MoMn2B4 (molybdenum manganese boride) [Immm] by DFT (PBEsol) => mean spin polarization of the phonon-limited electrical conductivity 33 %, highest spin polarisation of the phonon-limited conductivity along any direction 46 %, absolute value of the average spin polarisation of the phonon-limited current 33 %, electron-phonon resistivity at 300 K along the direction of highest conductivity 11.41 μΩ-cm